{"compound": "tetragonal ordered Sc0.5Al0.5N", "space_group": "P4/mmm, No. 123", "method": "rVV10", "unit-cell volume (4 atoms) [Å³]": 41.38, "volume per atom [Å³]": 10.34}